Simulation summary

Q: What does r2SCAN with the RPA's correction give for a neutral Pt vacancy in TmPt3 (Pm-3m)?
A: The RPA-corrected platinum vacancy formation energy is 2.03 eV.